Computed values

| crystal | theory | volumetric mass density [g/cc] | energy relative to competing phases [meV per atom] | cohesive energy of the solid [eV/atom] |
|---|---|---|---|---|
| dolomite-type SrMg(CO$_3$)$_2$ | r2SCAN | 3.36 | 10 | 5.91 |